Al5Cu4Fe in P4/mmm by r2SCAN -> orbital-resolved DOS at EF for Fe 3d (eV⁻¹ per Fe atom) 0.33, orbital-resolved DOS at EF for Cu 3d (eV⁻¹ per Cu atom) 0.048, orbital-resolved DOS at EF for Al 3p (eV⁻¹ per Al atom) 0.13